| Formula | Symmetry | System | Method | Isochoric heat capacity at 298 K from r2SCAN harmonic lattice dynamics [J/(mol K)] |
|---|---|---|---|---|
| silicon mononitride (SiN) | Cmc21 | - | r²SCAN, harmonic, at constant volume | 28.4 |
| SnZr3 | Pm-3m | - | r²SCAN, harmonic, at constant volume | 96.4 |
| BaLiAs | P-6m2 | - | r²SCAN, harmonic, at constant volume | 69.0 |
| ordered Rb0.5K0.5NbO3 | Cm | - | r²SCAN, harmonic, at constant volume | 99.5 |
| AgHg3SbO6 | R-3c | - | r²SCAN, harmonic, at constant volume | 224 |
| PaBiO4 | P4/mmm | - | r²SCAN, harmonic, at constant volume | 125.4 |
| lithium borofluoride (LiBF4) | I41/amd | - | r²SCAN, harmonic, at constant volume | 105.6 |
| RhTaGe | Pnma | element: Ge | r²SCAN, harmonic, at constant volume | 69.9 |
| ZnBeGe2N4 | Pmn21 | element: Ge | r²SCAN+rVV10, harmonic, at constant volume | 128.0 |
| KYCu2O4 | P4/mmm | - | r²SCAN, harmonic, at constant volume | 166.4 |
| HgLu2S4 | P-1 | - | r²SCAN+rVV10, harmonic, at constant volume | 161.0 |
| Sn2ScLi | P4/mmm | element: Sn | r²SCAN, harmonic, at constant volume | 94.0 |